Simulation summary

Cmcm V₂B₃(111) on a P2₁/m HfTe₃(001) substrate / r²SCAN+rVV10 / ideal work of separation (W_sep) 0.99 J m⁻² / minimum atom–atom distance between film and substrate 2.26 angstrom / Φ(V₂B₃) − Φ(HfTe₃) -0.24 eV
R3̄m Pt₃Te₄(0001) on a Pm3̄m Ni₃Ge(100) substrate, lattice match 2 / r²SCAN+rVV10 / ideal work of separation (W_sep) 2.55 J m⁻² / minimum atom–atom distance between film and substrate 2.35 angstrom / Φ(Pt₃Te₄) − Φ(Ni₃Ge) -0.266 eV
Ia3̄d Gd₃Ga₅O₁₂(110) on a Fm3̄m PbSe(110) substrate / r²SCAN+rVV10 / ideal work of separation (W_sep) 1.25 J m⁻² / minimum atom–atom distance between film and substrate 2.23 angstrom / dipole potential step across the interface -1.22 eV
P6₃/mmc Dy(0001) on an I4/mcm CuAl₂(110) substrate / r²SCAN+rVV10 / ideal work of separation (W_sep) 2.83 J m⁻² / minimum atom–atom distance between film and substrate 2.76 angstrom / Φ(Dy) − Φ(CuAl₂) -1.14 eV